Computed values

Ba2CdRuO6 (C2/m) | DFT (r2SCAN) | μ_0M: 0.16 T | spin polarization ratio at the Fermi level: 100 %
Mo2W6V3 (C2/m) | DFT (r2SCAN) | bulk modulus B: 279 GPa
GaCdBaF7 (C2/c) | DFT (r2SCAN) | mean atoms-in-molecules (AIM) charge on Ba: 1.77 e | mean atoms-in-molecules (AIM) charge on Cd: 1.53 e | mean atoms-in-molecules (AIM) charge on Ga: 2.19 e | mean atoms-in-molecules (AIM) charge on F: -0.78 e
3R-copper scandium oxide, mobile electrons | HSE06+SOC | peak thermoelectric power factor per relaxation time at room temperature: 15 ×10¹⁰ W/(m K² s) | peak thermoelectric power factor per relaxation time at 600 K: 47 ×10¹⁰ W/(m K² s) | peak thermoelectric power factor per relaxation time at 900 K: 84 ×10¹⁰ W/(m K² s)
Sc4HfN5 (Immm) | DFT (r2SCAN) | calculated E_g (with SOC): 0.00 eV
NiCo2Pa (P4/mmm) | DFT (r2SCAN) | ε″ (interband, 0.5 eV): 18 | ε″ (interband, 0.75 eV): 19 | ε″ (interband, 1 eV): 14 | ε″ (interband, 1.25 eV): 16 | ε″ (interband, 1.5 eV): 19 | ε″ (interband, 2 eV): 21
CoFeAs (P-62m) | DFT (r2SCAN) | root-mean-square displacement of Fe along one axis at 0 K: 0.046 Å | root-mean-square displacement of Co along one axis at 0 K: 0.040 Å | root-mean-square displacement of As along one axis at 0 K: 0.037 Å
RhCoNb2 (P4/mmm) | r2SCAN+SOC | Co orbital magnetic moment (spin quantization axis along c): 0.062 μ_B | local orbital moment on Co for spin quantisation along the a axis: 0.059 μ_B
LaAsO3 (P21/m), 300 K | DFT (r2SCAN) | median MFP of heat-carrying phonons: 4.9 nm | median v_g (heat carriers): 2.6 km s⁻¹ | median lifetime of the phonons responsible for heat conduction: 2.0 ps
YFeIrGe2 (I-4m2) | DFT (r2SCAN) | n(Y 4d) per atom summed over filled states: 2.1 | barycentre of the filled part of the Y 4d band referenced to the Fermi energy: -2.93 eV | n(Fe 3d) per atom summed over filled states: 6.8 | barycentre of the filled part of the Fe 3d band referenced to the Fermi energy: -2.69 eV | n(Ir 5d) per atom summed over filled states: 8.1 | barycentre of the filled part of the Ir 5d band referenced to the Fermi energy: -3.39 eV
Al5Mo (Amm2) | DFT (r2SCAN) | ρ_calc: 4.146 g cm⁻³ | average distance from each atom to its closest neighbor: 2.739 Å | unit-cell edge length a: 4.606 Å | lattice parameter b: 2.805 Å | c lattice constant: 14.32 Å | Mo-site bond length averaged over the 12 nearest neighbours: 2.781 Å; vs lab value: Al5Mo (phase not stated): density 3.981 g/cm³ (X-ray)
Y3InSc2N6 (P-3m1) | r2SCANh | calculated E_g^dir: 2.134 eV
CdI2-type vanadous chloride | r2SCAN+U+rVV10 | hole effective mass in the ab plane: 9.0 m_0 | m_h* (∥ c): 48 m_0
C20H20CoN2O8 (P-1) | r2SCAN+rVV10 | electron effective mass m*: 3.60 m_0
Cs4SSe (R-3m) | HISS | calculated largest spacing between adjacent energy levels near the Fermi level: 3.015 eV | calculated electronic gap between occupied and empty levels: 3.015 eV
pyrite-type osmium(IV) sulfide(100) (Pa-3) | r2SCAN+rVV10 | valence band maximum below the vacuum level: 5.12 eV